Calculated properties

Calculations on TaRu2Ti in Fm-3m with DFT-LDA yield an electronic DOS in a window of about ±0.2 eV centered on the Fermi energy of 0.912 states/eV per atom and a ⟨vF⟩ of 3.362 10⁵ m/s. With r²SCAN+rVV10 with HSE06 band edges, we obtain for I41/amd YSi2(103) on Cmm2 V2MoO8(100) (remark: this method failed a lab check: a barrier's change between two metals on one substrate) an electron injection barrier of -0.02 eV and a hole injection barrier of 1.97 eV.